Simulation summary

Formula, Space group, Method, Result, lab value
GaNi9Si2, "P4/mmm, #123", r²SCAN, shear modulus 112 GPa; Young's modulus 288 GPa; Poisson ratio 0.29; density 8.52 g/cm³; hydrostatic bulk modulus 227 GPa; universal anisotropy index 0.33, -
Ni2O8Te3, "C2/c, #15", r²SCAN+U, shear modulus 38 GPa; Young's modulus 94 GPa, -
Fe2O14Zn11, "R3m, #160", r²SCAN+U, shear modulus 46 GPa; Young's modulus 125 GPa, -
La5Si3O13, P63/m, r²SCAN, shear modulus 48 GPa; Young's modulus 128 GPa, -
AlCu2InS3Se, "P1, #1", r²SCAN, shear modulus 30 GPa; Young's modulus 80 GPa, -
AlCo6Ti5, "Immm, #71", r²SCAN, shear modulus 100 GPa; Young's modulus 249 GPa, -
SmMn2O5, Pbam, r²SCAN+U, shear modulus 86.7 GPa; Young's modulus 223 GPa; Poisson ratio 0.29; density 6.22 g/cm³; hydrostatic bulk modulus 168 GPa; universal anisotropy index 0.34, density = 6.25 g/cm³ (X-ray)
Ta3VRu2, Cmmm, r²SCAN, shear modulus 96.1 GPa; Young's modulus 256 GPa; Poisson ratio 0.33; density 14.2 g/cm³; hydrostatic bulk modulus 254 GPa; universal anisotropy index 0.28, -
MoSi2-type PdTi2, -, r²SCAN, shear modulus 65.4 GPa; Young's modulus 172 GPa; Poisson ratio 0.31; density 7.03 g/cm³; hydrostatic bulk modulus 152 GPa; universal anisotropy index 0.71, -
Ni2PtSc4Zn, "R-3m, #166", r²SCAN, shear modulus 43.8 GPa; Young's modulus 116 GPa; Poisson ratio 0.33; density 6.88 g/cm³; hydrostatic bulk modulus 112 GPa; universal anisotropy index 0.31, -
Ge4Ni4Zr3, "Immm, #71", r²SCAN, shear modulus 96.5 GPa; Young's modulus 243 GPa; Poisson ratio 0.26; density 8.06 g/cm³; hydrostatic bulk modulus 166 GPa; universal anisotropy index 0.09, -
LiIrSn4, I4/mcm, r²SCAN+rVV10, shear modulus 58 GPa; Young's modulus 143 GPa, -